DFT results

| compound | space group | method | ΔE_hull [meV/atom] | cohesive energy [eV atom⁻¹] | density of states at the Fermi level [per eV per atom] | bare linear specific-heat coefficient γ_b [mJ/(mol K²)] | ρ [g cm⁻³] | ΔH_f (incl. SOC) [eV atom⁻¹] |
|---|---|---|---|---|---|---|---|---|
| Cr2IrB2 | Pnnm | DFT (r2SCAN) | 20 | 5.65 | 0.42 | 4.90 | 10.36 | -0.354 |